## Tb3Al6C6H2 in R-3m, face: (1 0 1)
r²SCAN results
percentage of total facet area from the dominant form in the equilibrium morphology: 47 %
elongation ratio of the Wulff shape: 1